Calculated properties

[PET-OMat-S (machine-learned potential)] RuAgCo (space group P3m1): volume of the conventional unit cell = 85.70 Å³, number of atoms in the cell = 6
[HSE06] CLYC (caesium lithium yttrium chloride): volume of the conventional unit cell (40 atoms) = 1174 Å³
[r²SCAN] Ba3Sc2ZrO9 (space group P-3m1): volume of the conventional unit cell = 220.8 Å³, number of formula units Z = 1
[r²SCAN] CoPt2 (space group Pnma): volume of the conventional unit cell (Z = 4) = 169.0 Å³
[HSE06] KNaLiVSe4 (space group I-4): volume of the conventional unit cell (16 atoms) = 443.8 Å³
[PBEsol] Ta16Cu2Au2AlGa3 (space group I422): volume of the conventional unit cell = 801.4 Å³, number of atoms in the cell = 48
[r²SCAN] Y2RhIrAl4 (space group Amm2): volume of the conventional unit cell (16 atoms) = 303.2 Å³, volume per atom = 18.95 Å³
[r2SCAN+rVV10] α-stannous selenide: volume of the conventional unit cell = 215.4 Å³, number of formula units Z = 4
[HSE06] FeSbTe (space group P21/c): volume of the conventional unit cell (12 atoms) = 238.5 Å³, volume per atom = 19.88 Å³
[r²SCAN] CrB-type scandium monosilicide (space group Cmcm): volume of the conventional unit cell = 144.6 Å³, number of atoms in the cell = 8, volume per atom = 18.07 Å³
[r2SCAN+rVV10] Ba6Ag2Ga (space group Fmmm): volume of the conventional unit cell = 1541 Å³, number of formula units Z = 4, volume per atom = 42.81 Å³
[HSE06] InGaO3 II: volume of the conventional unit cell = 115.2 Å³, number of atoms in the cell = 10
[r²SCAN] PtCoSi4 (space group R-3m): volume of the conventional unit cell (hexagonal axes) = 509.6 Å³, number of atoms in the cell = 36
[PET-OMat-S (machine-learned potential)] LaYSc2O6 (space group P-3m1): volume of the conventional unit cell (Z = 1) = 145.1 Å³
[PET-MAD-S 1.6 (machine-learned potential)] TaNbN2 (space group P-3m1): volume of the conventional unit cell = 85.17 Å³, number of formula units Z = 2, volume per atom = 10.65 Å³
[LDA] Co2NiAl4 (space group R-3m): volume of the conventional unit cell (hexagonal axes) = 258.8 Å³, number of formula units Z = 3, volume per atom = 12.32 Å³